EV93 predicts that BaAsPN₄ (Cc) has an electron effective mass of 0.69 m_0.
r2SCAN predicts that Ta₂O₃(SO₃)₂ (P2₁/c) has an electron effective mass of 5.30 m_0.
MGGAC predicts that Cu₂CdSiSe₂Te₂ (C2) has an electron effective mass of 0.17 m_0.
LDA predicts that LiH₃O₂ (C2/m) ((001) biaxial strain, ε = +1.5%) has an electron effective mass of 0.53 m_0.
r2SCAN predicts that LaZr9O20 (P1) has an electron effective mass of 11.00 m_0.
r2SCAN+rVV10 predicts that LuCmTe₃ (Cmcm) has an electron effective mass of 0.55 m_0.
r2SCAN predicts that Ba₂TmO₃Cl (P4/nmm) has an electron effective mass of 0.72 m_0.
r2SCAN+rVV10 gives TlInICl (R3m) an electron effective mass of 0.63 m_0.
optB88-vdW+U gives CaZnO2 (Pmmn) an electron effective mass of 0.32 m_0.
r2SCAN predicts that NaAgBe₂Cl₆ (C2/c) has an electron effective mass of 0.56 m_0.
PBEsol predicts that Cs₅CuSb₂ (R3̄m) has an electron effective mass of 0.20 m_0.
r2SCAN+rVV10 predicts that K₂Pb₂TeS₂ (C2/m) has an electron effective mass of 0.51 m_0.
r2SCAN predicts that Na₃Mg₂TcO₆ (C2/m) has an electron effective mass of 6.60 m_0.
HSE06 predicts that CuAuCdSiTe₄ (I4̄) has an electron effective mass of 0.08 m_0.
PBEsol gives AlScInN₃ (P2/m) (remark: doubtful) an electron effective mass of 0.20 m_0.
r2SCAN gives SnNb₃(PO₄)₆ (R3) an electron effective mass of 4.10 m_0.